Computed values

Compound	Space group	Functional	Result
CrN	I4/mmm	r2SCAN meta-GGA	conventional cell volume 35.99 Å³; number of formula units Z 2; volume per atom 8.998 Å³
SnZnCuCrVMg	C2/m	r2SCAN meta-GGA	unit cell volume 2307 Å³; number of atoms in the cell 144
Ru3CoCe2	R-3m	r2SCAN meta-GGA	unit cell volume (hexagonal axes) 309.6 Å³; number of atoms in the cell 18; volume per atom 17.20 Å³
TiPbF6	R-3	r2SCAN meta-GGA	unit cell volume (hexagonal axes) 311.0 Å³; number of atoms in the cell 24
Ac5RbTe8	I-4	r2SCAN+rVV10	cell volume (Z = 2) 1011 Å³
RbSbTe2	P63/mmc	r2SCAN+rVV10	cell volume (8 atoms) 294.6 Å³
HfZrSe2Te2	Pm	optB88-vdW	unit-cell volume (6 atoms) 172.9 Å³
Sn3S2Se4	Cm	PBE+D3(BJ)	conventional cell volume 440.4 Å³; number of atoms in the cell 18
NiMg2H4	I-42m	r2SCAN+rVV10	cell volume 136.4 Å³; number of atoms in the cell 14
PbZrO3	P4mm	DFT (PBE)	cell volume (Z = 1) 75.54 Å³; volume per atom 15.11 Å³
Pd7Pt2Fe2Mn	Pmm2	DFT (PBE)	unit cell volume (Z = 1) 178.2 Å³
Fe5CuO8	P2/c	HSE06 hybrid DFT	unit-cell volume 598.1 Å³; number of formula units Z 4; volume per atom 10.68 Å³
V3Cr2Al	P4/mmm	r2SCAN+rVV10	volume of the conventional unit cell (6 atoms) 76.64 Å³
NaGaH	R-3m	OFR2	cell volume (hexagonal axes, 18 atoms) 297.7 Å³; volume per atom 16.54 Å³
Ge2Si	Fm-3m	HISS	cell volume (12 atoms) 229.4 Å³
PtRhScLi	F-43m	OFR2	conventional cell volume 235.8 Å³; number of formula units Z 4
SnSi7	Cm	GFN1-xTB (tight binding)	cell volume 368.1 Å³; number of formula units Z 2
BaCaPCl	R3m	PET-MAD-S 1.6 (machine-learned potential)	unit cell volume (hexagonal axes) 364.4 Å³; number of atoms in the cell 12
demicheleite-(I) (BiSI)	-	r2SCAN+rVV10	unit cell volume (12 atoms) 403.9 Å³; volume per atom 33.66 Å³
ordered Mg0.5Zn0.5S0.5Se0.5	P3m1	PET-OMAD-S (machine-learned potential)	conventional cell volume 89.81 Å³; number of atoms in the cell 4; volume per atom 22.45 Å³
NbTaSi	P3m1	MACE-MPA-0 (machine-learned potential)	unit cell volume (3 atoms) 51.71 Å³
K2PbO3	Cmc21	vdW-DF-cx	unit cell volume 449.5 Å³; number of formula units Z 4; volume per atom 18.73 Å³
SnZr4C2Se	P-6m2	DFT (PBEsol)	unit cell volume (8 atoms) 134.5 Å³
ordered Si0.5Ge0.5S2	P1	r2SCAN meta-GGA	unit cell volume 556.5 Å³; number of atoms in the cell 24
CuS2F	C222_1	SG4	unit cell volume 245.4 Å³; number of formula units Z 4
InAgS2	Pmn2_1	r2SCAN meta-GGA	unit-cell volume 199.5 Å³; number of formula units Z 2
Ti12SiO4N12	I-43m	r2SCAN meta-GGA	volume of the unit cell (58 atoms) 580.6 Å³; volume per atom 10.01 Å³
Ta2BaO6	P-31m	HSE12s	unit cell volume 139.9 Å³; number of formula units Z 1; volume per atom 15.54 Å³
InGa5N6	Cm	MACE-MPA-0 (machine-learned potential)	conventional cell volume (Z = 2) 295.0 Å³; volume per atom 12.29 Å³
CdBeCaP2	P2_1/m	DFT (PBE)	cell volume (10 atoms) 193.6 Å³
C6H15Cl3CuN2O	Pna21	CHGNet 0.3.0+D3(BJ) (machine-learned potential)	volume of the unit cell 1024 Å³; number of atoms in the cell 112
Cu3NiPt	Imm2	SevenNet-0 (machine-learned potential)	cell volume V 124.2 Å³; number of formula units Z 2; volume per atom 12.42 Å³